{"compound": "SnMoO₃", "space_group": "No. 14", "method": "r²SCAN+rVV10", "volumetric mass density [g/cm^3]": 6.14, "energy above the lowest-energy combination of other phases [meV per atom]": 28, "atomisation energy per atom [eV atom⁻¹]": 5.45, "total density of states (TDOS) at E_F [per eV per atom]": 0.08}